Simulation summary

DFT-r2SCAN run on Cr3Ru7 (C2/m) finished: average Ru-site bond length (12 nearest neighbors) = 2.642 angstrom